Computed values

amorphous Ge₂₈Si₁₀As₁₀Se₅₂ | r2SCAN+rVV10 (remark: a learned potential made the glass) | phonon contribution to the entropy at 300 K 4.55 k_B per atom | zero-point energy (ZPE) 31.1 meV per atom